DFT results

Task: estimate the hybrid DFT (HSE06) result for a Sn–C defect pair ($\mathrm{Sn_{In}}$–$\mathrm{C_{P}}$) in zinc blende indium monophosphide.
Answer: net spin moment (charge 0) 0 μB

Q: What does hybrid DFT (HSE06) give for Al on Si's site next to Be on Si's site in 4H-SiC [P63mc] (remark: shallow levels aren't counted)?
A: The highest stable charge is 0 e and the lowest stable charge is -3 e.

Task: estimate the PET-OMat-S+D3(BJ) (machine-learned potential) result for NaLi$_{2}$YP$_{2}$ [P$\bar{3}$m1, no. 164].
Answer: lowest optical phonon at the zone centre (negative if imaginary) 145.7 cm⁻¹

Q: What does DFT (r2SCAN) give for the (100) surface of DyNiBi [F-43m] (ending in DyBi over Ni, from the bulk band edges) (remark: 4f levels left out)?
A: The surface electron affinity is 3.08 eV.

Task: estimate the DFT (r2SCAN) result for LaMgNi [P$\bar{6}$2m, no. 189].
Answer: bulk modulus 57 GPa

Task: estimate the DFT (r2SCAN) result for La$_{6}$TiRu$_{2}$N$_{9}$ [Immm, no. 71].
Answer: magnetic moment 0.00 μB per atom

Task: estimate the DFT (r2SCAN) result for Cr$_{5}$S$_{8}$ [C2/m, no. 12].
Answer: computed whole band gap of the insulating spin 0.80 eV

Task: estimate the DFT (r2SCAN) result for Mg3ZnIn2 [P4/mmm].
Answer: field gradient Vzz (In) -2.63 ×10²¹ V/m², field gradient's asymmetry (In) 0.00, quadrupole coupling size (In) 49.1 MHz and highest NQR line (In) 8.18 MHz

Q: What does SevenNet-l3i5 (machine-learned potential) give for SrGeP$_{2}$O$_{8}$ [C2/m, no. 12] (+2.4% biaxial strain in the (001) plane, other dimensions held)?
A: The energy relative to the unstrained cell is 10.61 meV/atom and the mean in-plane stress, positive in tension is 5.315 GPa.

Task: estimate the hybrid DFT (HSE06) result for N vacancy in GaAlN2 [I-42d].
Answer: transition level above valence band (+3/+2) 0.53 eV, transition level below conduction band (+3/+2) 3.70 eV, transition level above valence band (+2/+1) 0.64 eV, transition level below conduction band (+2/+1) 3.59 eV, transition level above valence band (+1/0) 3.54 eV and transition level below conduction band (+1/0) 0.69 eV

Task: estimate the hybrid DFT (HSE06) result for the (0001) surface of InSiTe [R-3m] (ending in Te over In, from the bulk band edges).
Answer: surface ionization energy 5.02 eV

Task: estimate the HSE06 + spin-orbit coupling result for mobile holes (h⁺) in ordered Sn$_{0.25}$Ge$_{0.75}$S [Pm, no. 6].
Answer: highest power factor over relaxation time (300 K) 11 ×10¹⁰ W/(m K² s), highest power factor over relaxation time (600 K) 29 ×10¹⁰ W/(m K² s) and highest power factor over relaxation time (900 K) 44 ×10¹⁰ W/(m K² s)

Task: estimate the r2SCAN+D4 result for the (011) facet of HfAsSe [Immm, no. 71].
Answer: surface energy 0.65 J/m²

Task: estimate the hybrid DFT (HSE06) result for Sc$_{4}$NiAu$_{2}$Ga [R$\bar{3}$m, no. 166].
Answer: computed band gap 0.00 eV

Task: estimate the BEEF-vdW result for CsKRbIrH$_{6}$ [F$\bar{4}$3m, no. 216].
Answer: bulk modulus 23 GPa

Q: What does DFT (r2SCAN) give for Sr$_{3}$Cu$_{2}$Ga$_{9}$ [Immm, no. 71]?
A: The colour CIELAB (L*) is 82, the colour CIELAB (a*) is 0.00, the colour CIELAB (b*) is -1 and the colour CIELAB (C*) is 1.

Task: estimate the PET-OMat-S (machine-learned potential) result for NbZn$_{2}$ [I4/mmm, no. 139].
Answer: bulk modulus 118 GPa

Q: What does r2SCAN+rVV10 give for glassy Si-C-N-H (25 at.% C, 19 at.% N and 10 at.% H, balance Si, mass density 2.580 g cm⁻³) (remark: a learned potential made the glass)?
A: The Cahill-Pohl minimum thermal conductivity at 300 K is 1.5 W/(m K), the Cahill-Pohl minimum thermal conductivity at high temperature is 2.2 W/(m K), the longitudinal speed of sound is 9.12 km/s and the transverse speed of sound is 5.76 km/s.

Q: What does r2SCAN + spin-orbit coupling give for Ra$_{2}$Sc$_{2}$O$_{5}$ [Pbam, no. 55]?
A: The valence spin splitting is 0.00 meV, the valence spin splitting coefficient α is 0.00 eV Å, the conduction spin splitting is 0.00 meV and the conduction spin splitting coefficient α is 0.00 eV Å.

Task: estimate the rMS-RPBEl result for ordered Si$_{0.125}$Ge$_{0.875}$ [P$\bar{4}$m2, no. 115].
Answer: formation energy 0.01 eV per atom

Q: What does DFT (r2SCAN) give for La$_{2}$AgMnSe$_{5}$ [Cmcm, no. 63]?
A: The plasma frequency is 1.53 eV, the rms Fermi velocity is 2.82 ×10⁵ m/s, the resistivity times mean free path is 64.8 ×10⁻¹⁶ Ω m², the lowest plasma frequency is 1.04 eV, the highest plasma frequency is 2.00 eV and the resistivity times mean free path along best axis is 41.1 ×10⁻¹⁶ Ω m².

Task: estimate the DFT (r2SCAN) result for Ba$_{2}$AgAl$_{2}$ [C2/c, no. 15].
Answer: elastic constant (C44) 6.6 GPa, elastic constant (C55) 19.6 GPa, elastic constant (C66) 15.4 GPa, elastic constant (C15) 9.9 GPa, elastic constant (C25) 9.9 GPa and elastic constant (C35) -14.8 GPa

Q: What does r2SCAN+rVV10 give for Na$_{2}$SmTbSe$_{4}$ [P2/m, no. 10]?
A: The nearest neighbours (Tb–Se) is 2.88 Å, the nearest neighbours (Sm–Se) is 2.91 Å and the nearest neighbours (Na–Se) is 2.99 Å.

Q: What does r2SCAN+rVV10 give for BN [P3m1]?
A: The formation energy is -1.38 eV per atom.
Experimentally, BN (phase not stated) has a formation enthalpy of -254.4 kJ/mol (298 K).